## Mo5Nb (No. 65)
r2SCAN results
interband part of Im ε(ω) at a photon energy of 3 eV: 22
interband part of Im ε(ω) at a photon energy of 5 eV: 20

## MgCaSrSbAs (No. 36), T/K = 300
r2SCAN+rVV10 results
lattice component of thermal conductivity (κ_l): 2.3 W/mK
isotope-pure lattice thermal conductivity (LTC): 2.4 W/mK
phonon thermal conductivity for a grain size of 100 nm: 1.7 W/mK
thermal diffusivity α (lattice only): 1.7 mm²/s
isochoric volumetric heat capacity: 1.38 MJ/(m³ K)
anharmonic phonon linewidth as a percentage of phonon frequency (weighted by heat capacity): 1.4

## Ni7NbAs2 (No. 139)
r2SCAN results
distance between the nearest nickel and arsenic atoms: 2.34 angstrom
distance between the nearest niobium and nickel atoms: 2.57 angstrom
nearest-neighbour Ni–Ni distance: 2.57 angstrom

## Au2Cu2AgNi3 (No. 160)
r2SCAN results
DOS within ~0.2 eV of E_F: 0.782 states/eV per atom

## SrMn2(PO4)2 (R-3)
r2SCAN+U results
maximum spin moment within an atomic sphere: 4.21 μ_B

## K2ScP2S7 (P-1)
r2SCAN results
r²SCAN bandgap excluding SOC: 2.45 eV

## ZnSrAsF (No. 129), T/K = 300
r2SCAN results
lattice thermal conductivity κ_L in the a direction: 4.9 W/mK
lattice thermal conductivity along the b axis: 4.9 W/mK
κ_L,c: 3.0 W/mK

## ZnAuAg14 (No. 38)
r2SCAN results
total DOS at the Fermi energy calculated with SOC: 0.26 per eV per atom

## HfZr2Pt9 (P4/mmm)
r2SCAN results
distance between the nearest hafnium and platinum atoms: 2.83 angstrom
nearest-neighbour Pt–Pt distance: 2.83 angstrom
distance between the nearest zirconium and platinum atoms: 2.84 angstrom

## Ag (001) coating on BaO-terminated cubic perovskite-type BaZrO3 (001)
r2SCAN+rVV10 results
remark: this method failed a lab check: a work of adhesion's change between two substrates
reversible work per unit area to separate the interface into two free surfaces: 0.660 J/m2
adhesion energy W_ad (capped at twice the metal's surface energy): 0.660 J/m2
equilibrium wetting angle θ_eq: 119 deg

## corundum-type Ta2Mg4O9, interstitial tantalum
r2SCAN with HSE06 band edges results
remark: further charges may be stable
(+/−) charge transition level above the VBM: 5.09 eV
(+/−) charge transition level below the CBM: 0.86 eV

## W2NbSi6 (No. 21)
r2SCAN results
interband part of Im ε(ω) at a photon energy of 3 eV: 21
interband part of Im ε(ω) at a photon energy of 5 eV: 22

## Ca3Ni2Ga3 (C2/m)
LDA results
remark: doubtful: it includes the strain energy of another functional's geometry
formation energy per atom: -0.45 eV/atom

## Sc4C2AsS (No. 187)
r2SCAN results
spectral position of the reflectivity minimum: 720 nm
dip reflectance: 38 %

## InScO3 (No. 148), electron self-trapping
r2SCAN results
remark: no self-trapped carrier was found
trapping energy: 0.00 eV

## InLiSi2O6 pyroxene (001), 5.1 Å slab
HSE06 results
computed E_g^dir: 2.957 eV

## Nd2O2S (01-11) (P-3m1)/AlGaAs2 (100) (P-4m2) [zincblende (110)] stack
r2SCAN+rVV10 results
work per unit area to separate the interface into two free surfaces: 0.945 J/m2
minimum distance across the interface d_min: 1.77 angstrom
interfacial dipole shift: -0.815 eV

## In3AuYb3Ge2 (No. 189)
r2SCAN results
formation energy per atom: -0.71 eV/atom

## InVO4 (Cmcm), at 5 GPa
PBEsol+DMFT results
largest screened d-shell local moment in the paramagnetic phase: 0.020 μ_B
maximum short-time (τ = 0) d-shell moment: 1.477 μ_B

## Cr3Na2Cl8 (No. 12)
HSE06 results
maximum absolute site-projected moment within Cr spheres: 3.46 μ_B

## Al3Zr on amorphous Al2O3
r2SCAN with HSE06 band edges results
remark: a learned potential made the glass; doubtful
p-type Schottky barrier: 4.641 eV

## Ni4Ca3Si4 (No. 217)
r2SCAN results
ρ: 4.25 g/cm^3
formation energy with respect to competing phases: 6 meV per atom
crystal binding energy relative to isolated atoms: 4.57 eV/atom
density of states at the Fermi level: 0.60 per eV per atom

## VFe4Ge (C2/m)
r2SCAN results
formation energy per atom: -0.07 eV/atom

## PdNiCo8 (No. 47), 1/1 SL
MVS results
DOS within ~0.4 eV of E_F: 0.964 states/eV per atom
spin polarisation near the Fermi level: -73.31 %
largest local magnetic moment (spin contribution): 1.940 μ_B